- SrZnSn₃ (space group I4mm, No. 107): r²SCAN interband ε2 (0.5 eV) 44, interband ε2 (0.75 eV) 20, interband ε2 (1 eV) 11, interband ε2 (1.25 eV) 8.8, interband ε2 (1.5 eV) 11, interband ε2 (2 eV) 25
- HfIrPtZn (space group I4̄m2, No. 119): r²SCAN interband ε2 (3 eV) 17, interband ε2 (5 eV) 12
- CaAu₂Ge₂ (space group I4/mmm, No. 139): r²SCAN interband ε2 (3 eV) 18, interband ε2 (5 eV) 6.4
- Ca2Pd3Sb4 (space group I4/mmm): r²SCAN interband ε2 (3 eV) 8.0, interband ε2 (5 eV) 6.5
- ScZrW₄ (space group F4̄3m, No. 216): r²SCAN interband ε2 (3 eV) 18, interband ε2 (5 eV) 12
- Y₆Sb₃PSe₂ (space group C2/m, No. 12): r2SCAN+rVV10 interband ε2 (3 eV) 10, interband ε2 (5 eV) 8.5
- Pd6AlSe2 (space group I4mm): r²SCAN interband ε2 (3 eV) 8.7, interband ε2 (5 eV) 3.8
- Y₁₀Sn₃As₃ (space group P6̄2m, No. 189): r²SCAN interband ε2 (0.5 eV) 44, interband ε2 (0.75 eV) 25, interband ε2 (1 eV) 16, interband ε2 (1.25 eV) 10, interband ε2 (1.5 eV) 15, interband ε2 (2 eV) 15
- Ca₂YInO (space group P4/mmm, No. 123): r²SCAN interband ε2 (0.5 eV) 22, interband ε2 (0.75 eV) 16, interband ε2 (1 eV) 14, interband ε2 (1.25 eV) 14, interband ε2 (1.5 eV) 14, interband ε2 (2 eV) 16
- MgAg4Zn5 (space group P4/mmm): r²SCAN interband ε2 (0.5 eV) 86, interband ε2 (0.75 eV) 33, interband ε2 (1 eV) 17, interband ε2 (1.25 eV) 14, interband ε2 (1.5 eV) 15, interband ε2 (2 eV) 16
- Nb₅GaSi₂ (space group I4/mcm, No. 140): r²SCAN interband ε2 (3 eV) 18, interband ε2 (5 eV) 11
- Sc₆Pd₅ (space group Cmmm, No. 65): r²SCAN interband ε2 (0.5 eV) 72, interband ε2 (0.75 eV) 47, interband ε2 (1 eV) 31, interband ε2 (1.25 eV) 22, interband ε2 (1.5 eV) 13, interband ε2 (2 eV) 7.2
- La8Sb4AsSe3 (space group R-3m): r2SCAN+rVV10 interband ε2 (3 eV) 8.4, interband ε2 (5 eV) 7.6
- LaMnPt₂ (space group R3̄m, No. 166): r²SCAN interband ε2 (0.5 eV) 59, interband ε2 (0.75 eV) 47, interband ε2 (1 eV) 36, interband ε2 (1.25 eV) 27, interband ε2 (1.5 eV) 21, interband ε2 (2 eV) 18
- ScMn₃B₂ (space group P6/mmm, No. 191): r²SCAN interband ε2 (0.5 eV) 44, interband ε2 (0.75 eV) 25, interband ε2 (1 eV) 21, interband ε2 (1.25 eV) 22, interband ε2 (1.5 eV) 17, interband ε2 (2 eV) 17
- WFe₄Rh (space group F4̄3m, No. 216): r²SCAN interband ε2 (3 eV) 21, interband ε2 (5 eV) 11